{"formula": "La5AuSn3", "sg": "P63/mcm, hexagonal", "xc": "DFT (r2SCAN)", "La 5d contribution to N(E_F) in states per eV per La atom": 0.87, "La 4f contribution to N(E_F) in states per eV per La atom": 0.070, "Au 5d contribution to N(E_F) in states per eV per Au atom": 0.037, "Sn 5s contribution to N(E_F) in states per eV per Sn atom": 0.012, "Sn 5p contribution to N(E_F) in states per eV per Sn atom": 0.16}
{"formula": "La8AuSn2", "sg": "C2/m, monoclinic", "xc": "DFT (r2SCAN)", "La 5d contribution to N(E_F) in states per eV per La atom": 1.05, "La 4f contribution to N(E_F) in states per eV per La atom": 0.12, "Au 5d contribution to N(E_F) in states per eV per Au atom": 0.098, "Sn 5s contribution to N(E_F) in states per eV per Sn atom": 0.018, "Sn 5p contribution to N(E_F) in states per eV per Sn atom": 0.20}
{"formula": "Ba2Ag4ZnIn3", "sg": "P-4m2", "xc": "DFT (r2SCAN)", "Ba 5d contribution to N(E_F) in states per eV per Ba atom": 0.96, "Ag 4d contribution to N(E_F) in states per eV per Ag atom": 0.071, "Zn 3d contribution to N(E_F) in states per eV per Zn atom": 0.006, "In 5s contribution to N(E_F) in states per eV per In atom": 0.061, "In 5p contribution to N(E_F) in states per eV per In atom": 1.18}
{"formula": "Sc3Au5", "sg": "P4/mmm", "xc": "DFT (r2SCAN)", "Sc 3d contribution to N(E_F) in states per eV per Sc atom": 0.65, "Au 5d contribution to N(E_F) in states per eV per Au atom": 0.050}
{"formula": "HfV4W", "sg": "F-43m, cubic", "xc": "DFT (r2SCAN)", "Hf 5d contribution to N(E_F) in states per eV per Hf atom": 1.14, "V 3d contribution to N(E_F) in states per eV per V atom": 1.55, "W 5d contribution to N(E_F) in states per eV per W atom": 0.99}
{"formula": "V3MnRh4", "sg": "Pmc21", "xc": "DFT (r2SCAN)", "V 3d contribution to N(E_F) in states per eV per V atom": 0.92, "Mn 3d contribution to N(E_F) in states per eV per Mn atom": 0.36, "Rh 4d contribution to N(E_F) in states per eV per Rh atom": 0.33}
{"formula": "Mo2RuSi", "sg": "Immm", "xc": "DFT (r2SCAN)", "Mo 4d contribution to N(E_F) in states per eV per Mo atom": 0.61, "Ru 4d contribution to N(E_F) in states per eV per Ru atom": 0.54, "Si 3p contribution to N(E_F) in states per eV per Si atom": 0.11}
{"formula": "VFe2Pt", "sg": "P4/mmm, tetragonal", "xc": "DFT (r2SCAN)", "V 3d contribution to N(E_F) in states per eV per V atom": 0.76, "Fe 3d contribution to N(E_F) in states per eV per Fe atom": 0.63, "Pt 5d contribution to N(E_F) in states per eV per Pt atom": 0.21}